With the study of doping limits (r2SCAN, against HSE06's band edges), we obtain for perovskite sodium metaantimonate an E<sub>C</sub> − E<sub>F</sub> at the n-type doping limit of -1.38 eV and a VBM-referenced Fermi energy at the hole-doping limit of 1.17 eV.